[HSE06, intrinsic part, bands filled at 300 K] Au3 Si1 Tl1 [P4/nmm]: intrinsic spin Hall conductivity calculated with HSE06 = 14 ħ/e S/cm, unconventional spin Hall conductivity (HSE06, spin polarisation along the spin flow) = 156 ħ/e S/cm